When MgTe2 [Pnnm] is calculated with HSEsol, the volume of the unit cell is 176.6 Å³, the number of formula units Z is 2 and the volume per atom is 29.43 Å³.